TeZr5 (C2/m, #12)
functional: r2SCAN
unscreened plasma energy of free electrons: 3.40 eV
least unscreened plasma energy over polarisations: 3.00 eV
lowest plasmon: 17.46 eV
plasmonic quality −ε1/ε2 at 633 nm: 0.16
sunlight absorbed by an opaque piece: 40 %
daylight through a 10 nm film: 22 %

MgB4 (Pnma), temperature: 300
functional: Boltzmann equation in the hybrid HSE06
mean lattice thermal conductivity at 300 K by the Boltzmann equation in HSE06: 14.97 W/(m K)
lattice thermal conductivity in its worst direction at 300 K by the Boltzmann equation in HSE06: 13.16 W/(m K)
ratio of the best direction's lattice thermal conductivity to the worst's at 300 K by the Boltzmann equation in HSE06: 1.35
mean width of the phonons, as a share of their frequency, at 300 K by the Boltzmann equation in HSE06: 1.07 %
share of the lattice thermal conductivity that is tunnelling between modes at 300 K by the Boltzmann equation in HSE06: 3.62 %

Ba3Ga2O6 (I4/mmm, #139)
functional: PBEsol
static permittivity: 19.4

CdHgTe2 (I-42d, #122), (110) facet
functional: r²SCAN+rVV10
surface ionization energy: 5.28 eV